formula & symmetry & method & result \\
\hline
monoclinic Mn2PdTe4 & C2/m, No. 12 & r2SCAN meta-GGA & abs(m_spin) on Mn (SOC) 3.97 Bohr magnetons \\
rhombohedral Ni3PtRh3 & R-3, No. 148 & r2SCAN meta-GGA & abs(m_spin) on Ni (SOC) 0.95 Bohr magnetons; abs(m_spin) on Rh (SOC) 0.73 Bohr magnetons; abs(m_spin) on Pt (SOC) 0.35 Bohr magnetons; net spin magnetic moment including spin–orbit interaction 5.10 μB per formula unit \\
SrPuI4 & C2/m & r2SCAN+rVV10 & abs(m_spin) on Pu (SOC) 5.42 Bohr magnetons; net spin magnetic moment including spin–orbit interaction 5.86 μB per formula unit \\